Laboratory data

compound	Sommerfeld coefficient (measured) [mJ/(mol K²)]
SrPd2Sb2 (P4/nmm, polycrystal, CaBe2Ge2 type, low-temperature superconducting phase (LSP))	13.1
Mo	1.84
NbC0.845 (partially ordered)	3.47
NbC0.479 (powder, pressed powder heated in He at 1700 C)	1.57
CePt3Si (P4mm, tetragonal P4mm, CePt3B type, approximate, normal state)	400
UCu2Ge2 (I4/mmm, ThCr2Si2 type)	26.4
PrNi5 (low-temperature value)	37.02
Al (low-temperature linear term, rough value)	1.26
NdOs4Sb12 (skutterudite, fit with electronic, Debye and Einstein terms)	520
Li2Pd3B (polycrystal)	9.78
NbC0.95 (Fm-3m, B1 (NaCl type))	2.59
ThNi3Al2 (polycrystal)	15
UPd2Ga (Pnma, YPd2Si type, low-temperature C/T, lowest T or extrapolated to 0 K)	172
Cu (1 to 5 K)	0.69
Hf	2.21
PrTi2Al20 (Fd-3m, CeCr2Al20 type, approximate, 4f part after subtracting La analogue, 2-10 K above quadrupole order)	100